According to SevenNet-l3i5 (machine-learned potential), PdRh3Ni4As2P2 (Fmm2) has a volume of the unit cell of 621.4 Å³ and a number of formula units Z of 4.
According to DFT-PBE, ScAl2N3 (P3m1) has a cell volume (Z = 1) of 71.57 Å³.
At the DFT-r2SCAN level, full-Heusler BiPd2Y shows a volume of the conventional unit cell (16 atoms) of 327.5 Å³.
At the DFT-r2SCAN level, Na2SrPbI6 (sodium strontium lead iodide) (R3) shows a cell volume V (hexagonal axes) of 1262 Å³ and a number of formula units Z of 3.